According to PBEsol+DMFT, VPd₂Ag intermetallic in No. 69 has a Sommerfeld coefficient γ of 43.88 mJ/(mol K²). At the PBEsol+DMFT level, Zr₂FeZn₃ intermetallic in No. 166 shows a Sommerfeld coefficient γ of 24.078 mJ/(mol K²). At the PBEsol+DMFT level, Co₄PdPt₃ intermetallic in No. 8 shows a Sommerfeld coefficient γ of 148.96 mJ/(mol K²). According to PBEsol+DMFT, LuZrTi₄Co₆ intermetallic in No. 139 has a Sommerfeld coefficient γ of 64.16 mJ/(mol K²). At the PBEsol+DMFT level, the manganese indium boride Mn₂InB₂ in No. 65 shows a Sommerfeld coefficient γ of 23.095 mJ/(mol K²). At the PBEsol+DMFT level, a (110) slab of Co₄Pt intermetallic in No. 87 (8.0 Å slab) shows a Sommerfeld coefficient γ of 126.55 mJ/(mol K²). At the PBEsol+DMFT level, Hf₅Fe₄Cu intermetallic in No. 123 shows a Sommerfeld coefficient γ of 12.55 mJ/(mol K²). At the PBEsol+DMFT level, RuPd₂Al₃ intermetallic in No. 123 shows a Sommerfeld coefficient γ of 4.254 mJ/(mol K²).